Calculations on SrFe2OS2 (space group Pmmn) with Meep, on r2SCAN with the gap of HSE06 yield an extinction ratio of the wire grid at 248 nm of 19.4 dB and a TM transmittance of the wire-grid polarizer at 248 nm of 54 %.